{"formula": "Te4Sb3AsI4", "sg": "Cm, monoclinic", "xc": "SCAN+rVV10", "calculated smallest direct gap [eV]": 0.999}
{"formula": "BaN6", "sg": "P21/m, monoclinic", "case": "(010) surface, t_film = 4.3 Å", "xc": "HISS", "calculated smallest direct gap [eV]": 5.274}
{"formula": "BaGa2Te4", "sg": "P4/nbm, tetragonal", "case": "in the BaIn2Te4 lattice", "xc": "r²SCAN50", "calculated smallest direct gap [eV]": 3.468}
{"formula": "33R-SiC", "sg": "R3m", "case": "+1.2% biaxial strain in the (10-10) plane", "xc": "HSE06 hybrid DFT", "calculated smallest direct gap [eV]": 4.125, "measured": "unstrained SiC (3C, F-43m): smallest direct gap 5.8 eV (X5v-X1c critical point transition, assigned with band calculation, reflectivity)"}
{"formula": "K2Na2ThS4", "sg": "C2/m, monoclinic", "xc": "HSE06 hybrid DFT", "calculated smallest direct gap [eV]": 3.595}
{"formula": "C6H4BClF3PO2", "sg": "C2/c, monoclinic", "xc": "HSE06+D3", "calculated smallest direct gap [eV]": 4.320}
{"formula": "RbN3", "sg": "P4/mmm, tetragonal", "case": "in the CsN3 lattice", "xc": "TPSS", "calculated smallest direct gap [eV]": 3.999}
{"formula": "LuRhH6", "sg": "R-3m", "xc": "HSE06 hybrid DFT", "calculated smallest direct gap [eV]": 2.960, "hole mass (harmonic mean over directions) [m_e]": 0.238, "shear modulus (Hill average) [GPa]": 47.40, "Young's modulus (Hill average) [GPa]": 120.0, "elastic constant C11 [GPa]": 175.7, "elastic constant C12 [GPa]": 45.21}